Calculated properties

Mg14ZrZn (P-6m2) / r2SCAN meta-GGA / interstitial electron count per f.u. 0.25
Ba2Mn(AsO4)2 (P2_1/c) / r2SCAN+U / distance to the convex hull 5 meV atom⁻¹ / theoretical density 4.78 g/cm³
Rb3BaMg2F9 (P-3m1) / r2SCAN meta-GGA / formation energy from the elements -3.53 eV atom⁻¹
lanthanum scandium oxide (P6_3/mmc) / r2SCAN+SOC / valence-band spin splitting 0.00 meV / VB spin-splitting coefficient α 0.00 eV Å / conduction band spin-splitting energy 0.00 meV / SOC-induced spin-splitting parameter α (conduction band) 0.00 eV Å
Hg2CdS3 (Cc), (010) slab / HSE06, as a correction to r2SCAN+rVV10 / surface ionization energy (HSE06) 6.36 eV / surface hybrid-functional (HSE06) electron affinity at the most stable facet 5.41 eV
amorphous As20S27Te53 / r2SCAN+rVV10 (remark: a learned potential made the glass; this method failed its lab check; its conductivities tend to be low) / AF thermal conductivity at 100 K 0.128 W/(m·K) / AF thermal conductivity at 150 K 0.134 W/(m·K) / AF thermal conductivity at 200 K 0.137 W/(m·K) / AF thermal conductivity at 250 K 0.138 W/(m·K) / AF thermal conductivity at 400 K 0.139 W/(m·K) / AF thermal conductivity at 500 K 0.140 W/(m·K)
Mo3In (P4/mmm) / r2SCAN meta-GGA / calculated bandgap 0.00 eV
Mg3VO4 (Cmmm) / r2SCAN+U / spacing between the uppermost valence band and the next one of like spin 0.01 eV
SrHfPd2Al (I-4m2) / LAK / electronic density of states near the Fermi level (within about 0.2 eV) 0.856 states/eV per atom
rhombohedral yttrium oxide fluoride, Sn(i) migration, neutral charge state / r2SCAN meta-GGA (remark: The r2SCAN search in the smaller supercell gave a path whose top lies 0.5 eV above this path's highest saddle in that same cell; In r2SCAN another form that isn't compact lies up to 0.6 eV below the one that the barrier counts from; In r2SCAN the search met a form with two or more host atoms on other elements' sites, 2.4 eV under the path's top; The lowest form's or the saddle's largest moves, in the smaller cell and then in HSE06, add up to over 0.8 Å, so HSE06's value is less sure) / migration barrier in the (0 0 1) plane 0.95 eV / upper bound on the 3D migration barrier 1.91 eV
β-Sr2SiO4 (P21/c), Cl on O's site, site 4e at 0.29 0.0 0.57 / HSE06 hybrid DFT / transition level (+1/−1) above E_v 5.28 eV / transition level (+1/−1) below E_c 1.06 eV
C10H16BrN2S4Sb (P-1) / r2SCAN+rVV10 / number of 5p electrons per antimony atom in filled states 2.1 / VBM-referenced center of mass of the occupied Sb 5p partial DOS -2.93 eV / number of 2p electrons per carbon atom in filled states 2.8 / VBM-referenced center of mass of the occupied C 2p partial DOS -5.02 eV / number of 3p electrons per sulfur atom in filled states 4.2 / VBM-referenced center of mass of the occupied S 3p partial DOS -2.21 eV
Bi2CuScSe5 (Cmc2_1) / r2SCAN+rVV10 / electron density-of-states effective mass 0.27 mₑ / effective density of states in the conduction band at 300 K 3.4e+18 cm^-3 / energy separation to the next conduction band 0.43 eV / hole effective mass m_p* 0.96 mₑ / hole DOS mass m_dh 1.6 mₑ / effective DOS N_v (T = 300 K) 4.9e+19 cm^-3
monoclinic zirconium(IV) oxide, hydrogen interstitial complexed with a carbon substitutional on oxygen / HSE06 hybrid DFT / E_bind (energy cost of separating the pair) for E_F at midgap 0.72 eV / E_bind (energy cost of separating the pair) for E_F at the CBM -0.28 eV / E_bind (energy cost of separating the pair) for neutral defects 3.30 eV
MgNbFe4 (F-43m) / r2SCAN meta-GGA / interband ε_2 at 3 eV 19 / interband ε_2 at 5 eV 8.9
Cu2ZnSi (R3m) / r2SCAN meta-GGA / bare conduction-electron plasma energy E_p 6.77 eV / smallest principal value of unscreened ħω_p 5.98 eV / energy of the lowest-lying plasmon 15.81 eV / negative of the ratio of the real to the imaginary part of the permittivity at 633 nm 1.0 / absorptance averaged over the solar spectrum in the opaque limit 26 % / luminous transmittance T_lum for a 10 nm thin film 20 %
CaMgTa4O10 (Amm2) / r2SCAN meta-GGA / cell volume per atom 14.9 Å³/atom
Ga3BN4 (P-43m) / HSE06 hybrid DFT / GaN–BN mixing energy (F-43m endmembers as reference) 215.9 meV atom⁻¹
Y2PdZn7 (P-4m2) / r2SCAN meta-GGA / absorption cross section per unit volume of a small sphere in water from 400 to 700 nm 30 μm²/μm³ / absorption cross section per unit volume of a small sphere in water from 700 to 1350 nm 2.9 μm²/μm³
TiRu2PtAl2 (Cmmm) / HSE06 hybrid DFT / min. optical phonon freq. at Γ (imag. as negative) 123.1 cm⁻¹
Rb2NiCl6 (Fm-3m) / r2SCAN+U+rVV10 / bulk modulus B 20 GPa
Zr3Ti2Zn (P4/mmm) / r2SCAN meta-GGA / C11 114 GPa / C12 90.8 GPa / C13 86.3 GPa / C33 109 GPa / C44 41.4 GPa / C66 39.6 GPa
Cs2CdSeS (Ima2) / rev-vdW-DF2 / formation energy from the elements -1.09 eV atom⁻¹
Li2VOF4 (Cc) / r2SCAN+U / spacing between the uppermost valence band and the next one of like spin 0.00 eV / splitting between the highest spin-up and highest spin-down valence states 2.27 eV